Simulation summary

Formula & Space group & Theory & Resistivity at 600 K by DMFT [μΩ cm] & Seebeck coefficient at 600 K by DMFT [μV/K] \\
\hline
Sn$_5$GaMn$_6$Hf & P-6m2 & r²SCAN+DMFT at 600 K with a fixed double counting, paramagnetic, with an assumed rate for phonons & 224 & -2 \\